Simulation summary

Task: estimate the DFT (r2SCAN) result for CaMg6Ga2 (P4/mmm, no. 123).
Answer: spectral reflectance R(λ) at 450 nm 75 %, spectral reflectance R(λ) at 550 nm 74 %, spectral reflectance R(λ) at 633 nm 75 % and spectral reflectance R(λ) at 650 nm 75 %

Q: What does DFT (r2SCAN) give for La5In (P-62m, no. 189)?
A: The spectral reflectance R(λ) at 450 nm is 69 %, the spectral reflectance R(λ) at 550 nm is 71 %, the spectral reflectance R(λ) at 633 nm is 68 % and the spectral reflectance R(λ) at 650 nm is 68 %.

Task: estimate the DFT (r2SCAN) result for CaPd4P3 (P4/mmm).
Answer: spectral reflectance R(λ) at 450 nm 32 %, spectral reflectance R(λ) at 550 nm 38 %, spectral reflectance R(λ) at 633 nm 45 % and spectral reflectance R(λ) at 650 nm 47 %

Task: estimate the DFT (r2SCAN) result for CuZnSe2 (P3m1, no. 156).
Answer: spectral reflectance R(λ) at 450 nm 12 %, spectral reflectance R(λ) at 550 nm 6 %, spectral reflectance R(λ) at 633 nm 6 % and spectral reflectance R(λ) at 650 nm 11 %

Q: What does DFT (r2SCAN) give for CoRhSb2 (P-3m1)?
A: The spectral reflectance R(λ) at 450 nm is 40 %, the spectral reflectance R(λ) at 550 nm is 48 %, the spectral reflectance R(λ) at 633 nm is 53 % and the spectral reflectance R(λ) at 650 nm is 54 %.

Q: What does DFT (r2SCAN) give for La2Rh3AgSn4 (P-4m2, no. 115)?
A: The spectral reflectance R(λ) at 450 nm is 38 %, the spectral reflectance R(λ) at 550 nm is 48 %, the spectral reflectance R(λ) at 633 nm is 47 % and the spectral reflectance R(λ) at 650 nm is 48 %.

Q: What does DFT (r2SCAN) give for NiPt (Cmcm, no. 63)?
A: The spectral reflectance R(λ) at 450 nm is 64 %, the spectral reflectance R(λ) at 550 nm is 66 %, the spectral reflectance R(λ) at 633 nm is 65 % and the spectral reflectance R(λ) at 650 nm is 65 %.

Task: estimate the DFT (r2SCAN) result for Rh4GeSi3 (Pm, no. 6).
Answer: spectral reflectance R(λ) at 450 nm 50 %, spectral reflectance R(λ) at 550 nm 46 %, spectral reflectance R(λ) at 633 nm 44 % and spectral reflectance R(λ) at 650 nm 43 %

Task: estimate the DFT (r2SCAN) result for ZrCu5Al7 (Imm2, no. 44).
Answer: spectral reflectance R(λ) at 450 nm 60 %, spectral reflectance R(λ) at 550 nm 59 %, spectral reflectance R(λ) at 633 nm 57 % and spectral reflectance R(λ) at 650 nm 57 %

Task: estimate the DFT (r2SCAN) result for Ru3AlGe2 (Cmmm, no. 65).
Answer: spectral reflectance R(λ) at 450 nm 50 %, spectral reflectance R(λ) at 550 nm 41 %, spectral reflectance R(λ) at 633 nm 37 % and spectral reflectance R(λ) at 650 nm 35 %

Task: estimate the DFT (r2SCAN) result for CaLaPt2Ga2 (P-3m1, no. 164).
Answer: spectral reflectance R(λ) at 450 nm 37 %, spectral reflectance R(λ) at 550 nm 48 %, spectral reflectance R(λ) at 633 nm 55 % and spectral reflectance R(λ) at 650 nm 57 %

Q: What does DFT (r2SCAN) give for Ti3Rh4In (R-3m, no. 166)?
A: The spectral reflectance R(λ) at 450 nm is 49 %, the spectral reflectance R(λ) at 550 nm is 46 %, the spectral reflectance R(λ) at 633 nm is 46 % and the spectral reflectance R(λ) at 650 nm is 47 %.

Q: What does DFT (r2SCAN) give for Nb2W5Mo5 (C2/m)?
A: The spectral reflectance R(λ) at 450 nm is 57 %, the spectral reflectance R(λ) at 550 nm is 56 %, the spectral reflectance R(λ) at 633 nm is 59 % and the spectral reflectance R(λ) at 650 nm is 60 %.

Task: estimate the DFT (r2SCAN) result for Y2Ru2In3 (C2/m, no. 12).
Answer: spectral reflectance R(λ) at 450 nm 52 %, spectral reflectance R(λ) at 550 nm 48 %, spectral reflectance R(λ) at 633 nm 48 % and spectral reflectance R(λ) at 650 nm 49 %

Task: estimate the DFT (r2SCAN) result for HfZr2C3 (P-3m1, no. 164).
Answer: spectral reflectance R(λ) at 450 nm 39 %, spectral reflectance R(λ) at 550 nm 43 %, spectral reflectance R(λ) at 633 nm 46 % and spectral reflectance R(λ) at 650 nm 46 %

Q: What does DFT (r2SCAN) give for LaPt2Zn3 (P6/mmm, no. 191)?
A: The spectral reflectance R(λ) at 450 nm is 41 %, the spectral reflectance R(λ) at 550 nm is 56 %, the spectral reflectance R(λ) at 633 nm is 65 % and the spectral reflectance R(λ) at 650 nm is 66 %.